{"formula": "NaFe2(SO3)2(OH)·H2O", "sg": "P-1", "xc": "r2SCAN+U+rVV10", "effective mass of holes within the layers [m_0]": 33, "density of states effective mass of holes [m_0]": 9.4, "Nv at 300 K [per cm³]": 7.3e+20, "separation of the two highest valence bands in the VBM spin channel [eV]": 0.13, "depth of the opposite-spin valence-band top below the VBM [eV]": 0.32}